Calculated properties

formula  symmetry  case  functional  remark  result
BaAg2SiSe2S2  C2  -  r2SCAN+rVV10  -  linear pressure coefficient of E_g -28.2 meV/GPa; computed slope of E_g versus the natural logarithm of volume 1.21 eV; computed change in the smallest direct energy gap per unit volumetric strain 1.39 eV; K 42.8 GPa
SrCa2Cu  Cmcm  -  DFT-r2SCAN  -  ε″ (interband, 0.5 eV) 70; ε″ (interband, 0.75 eV) 47; ε″ (interband, 1 eV) 24; ε″ (interband, 1.25 eV) 13; ε″ (interband, 1.5 eV) 10; ε″ (interband, 2 eV) 5.6
half-Heusler zirconium nickel tin  -  -  r2SCAN + SOC  -  valence-band Δ_SO 0.021 eV; SOC-induced valence-band spin splitting 0.00 meV; conduction-electron spin splitting 0.00 meV; conduction-band spin-splitting coefficient α 0.16 eV Å
MgCoSn4  I4/mcm  -  DFT-r2SCAN  -  ΔH_f 0.06 eV per atom
Li6Mg3Tl  P21/m  -  DFT-r2SCAN  -  energy width ΔE of the hyperbolic window 0.00 eV; mean interband ε″ (800–2500 nm) 34
Na3PO2S2  Pbca  -  r2SCAN shifted to the HSE06 gap  -  n_a(589 nm) 1.76; RI at 589 nm (along b) 1.81; n_c(589 nm) 1.88
C10H16Cl4CoN6O2  C2/c  -  r2SCAN+rVV10  -  avg. Bader charge (Co) 1.15 e; avg. Bader charge (C) 0.80 e; avg. Bader charge (O) -1.25 e; avg. Bader charge (N) -1.33 e; avg. Bader charge (H) 0.26 e; avg. Bader charge (Cl) -0.69 e
GaSe2  P-1  -  r2SCAN+rVV10  -  linear pressure coefficient of E_g 13.2 meV/GPa; computed slope of E_g versus the natural logarithm of volume -0.25 eV; computed change in the smallest direct energy gap per unit volumetric strain -0.76 eV; K 19.2 GPa
SrNbIr2Al  I-4m2  -  DFT-r2SCAN  -  ε″ (interband, 0.5 eV) 45; ε″ (interband, 0.75 eV) 40; ε″ (interband, 1 eV) 26; ε″ (interband, 1.25 eV) 22; ε″ (interband, 1.5 eV) 16; ε″ (interband, 2 eV) 19
BiMgZnInO6  Pna21  -  an estimate of the branch point (r2SCAN)  -  branch-point energy E_BP above the valence-band edge 2.82 eV
Ag3P2S8  P-3m1  -  r2SCAN+rVV10  -  ρλ along the worst axis 247 ×10⁻¹⁶ Ω m²; degree of transport spin polarisation 3 %
C16H14IN3S2  P1  -  rVV10  -  computed E_g (direct) 2.746 eV
Y2CoRhC  P4/mmm  -  DFT-r2SCAN  -  modulus of rigidity 59.8 GPa; elastic modulus 154 GPa; negative ratio of transverse to axial strain 0.29; density 6.71 g/cm^3; K 120 GPa; A_U 1.4
ScZrRuCo  P4mm  -1.2% biaxial strain parallel to (100)  PET-OMat-S (machine-learned potential)  -  total energy per atom referenced to zero strain 4.180 meV atom⁻¹; half-trace of the in-plane stress tensor (compression negative) -3.466 GPa
Na2LiOCl  P4/mmm  -  DFT-r2SCAN  -  Li–O nearest-neighbor distance 1.84 Å; Na–O nearest-neighbor distance 2.29 Å; Na–Cl nearest-neighbor distance 2.94 Å
Mg2As2O7  P21/c  (102) surface  DFT-r2SCAN  -  surface energy per unit area 0.90 J m⁻²
Ba3CeMnS6  R-3c  -  r2SCAN+rVV10  -  electric field gradient V_zz at Ba 5.29 ×10²¹ V/m²; Ba-site field-gradient asymmetry parameter 0.15; abs(C_Q) for Ba 30.2 MHz; maximum barium nuclear quadrupole resonance (NQR) frequency 15.2 MHz; electric field gradient V_zz at Mn -0.55 ×10²¹ V/m²; Mn-site field-gradient asymmetry parameter 0.00
Rh2Ge3Te3  P1  -  DFT-HSE06  -  computed minimum direct energy gap 0.49 eV
ZrCuGe2  P4/nmm  -  DFT-r2SCAN  -  mean interband ε″ (800–2500 nm) 28
CaMgNiF6  P-31c  300 K  r2SCAN+U  -  lattice thermal conductivity 7.3 W/mK; phonon thermal conductivity of the isotopically pure crystal 7.4 W/mK; lattice thermal conductivity at a grain size of 100 nm 5.3 W/mK; phonon thermal diffusivity D_ph 2.7 mm²/s; isochoric heat capacity per unit volume 2.76 MJ/(m³ K); anharmonic phonon linewidth as a percentage of phonon frequency (weighted by heat capacity) 1.6
Ti5Co  P63/mmc  -  DFT-r2SCAN  metallic, and in good metals electrons carry most of the heat  ratio of bulk modulus to shear modulus 2.36; v_l 6.10 km s⁻¹; transverse wave speed c_T 3.17 km s⁻¹; average sound velocity 3.55 km s⁻¹; T_D 420 K; minimum phonon thermal conductivity 1.1 W/mK
RbCdCl3  P63/mmc  -  DFT-r2SCAN  doubtful  directional harmonic mean hole mass ⟨1/m_h*⟩⁻¹ 1.236 m0
Nb3S5(1 0 0) surface  P1  S-terminated, with NbS, S, S, Nb and Nb beneath  DFT-r2SCAN  -  E_vac − E_F 4.98 eV
AgPdSbSe3  P212121  -  r2SCAN+rVV10  -  VB1–VB2 splitting 0.00 eV
C6H10CoO6  C2/c  -  DFT-HSE06  -  size of the largest magnetic moment inside any cobalt atomic sphere 2.65 μB
Mg2Fe7O12  C2/c  -  r2SCAN+U  -  electron DOS effective mass 4.2 m0; electron effective density of states (Nc) at room temperature 2.1e+20 cm^-3; energy of the next same-spin conduction band above the lowest conduction band 0.00 eV; exchange splitting between the conduction band minima of the two spin channels 0.39 eV; hole mass 4.8 m0; valence band DOS mass 4.0 m0
NaLiWF6  C2/c  -  r2SCAN+U  -  magnitude of the spin contribution to the tungsten magnetic moment in the presence of SOC 0.91 μB; total spin mag. moment incl. SO coupling 1.95 μB per formula unit
Yb2O2(CO3)  Cmcm  -  r2SCAN shifted to the HSE06 gap  -  refractive index extrapolated to infinite wavelength 1.80; ion-clamped dielectric constant 3.24; RI at 589 nm 1.82; Δn(λ → ∞) 0.137; birefringence Δn at 589 nm 0.148; Abbe number 54
Co2CrTi3(PO4)6  R3  -  r2SCAN+U  -  magnetic moment at the Cr site 2.40 μB
K3LaCe2S6  C2/m  -  r2SCAN+rVV10  -  b-axis hole effective mass 38 m0; m*_h,a 38 m0
ScZr3  Pmm2  -  DFT-r2SCAN  -  modulus of rigidity 46.6 GPa; elastic modulus 118 GPa; negative ratio of transverse to axial strain 0.27; density 5.60 g/cm^3; K 84.6 GPa; A_U 0.06
Sr2Mn2O5  Pbam  -  DFT-HSE06  -  computed energy band gap 3.14 eV